Crystal; Symmetry; Case; Method; Result
Sn2Au6Sr3Si; P-3m1, #164; -; r²SCAN; "gold 5d occupation number per atom 9.7; band center ε_5d − E_F of occupied Au states -4.85 eV; tin 5s occupation number per atom 1.7; band center ε_5s − E_F of occupied Sn states -7.08 eV; tin 5p occupation number per atom 3.2; band center ε_5p − E_F of occupied Sn states -2.30 eV"
Al2Ga4P3As3; Pm, #6; uniaxial strain ε = +3.6% along [100]; GW (G₀W₀@PBE); theoretical minimum direct energy gap 1.793 eV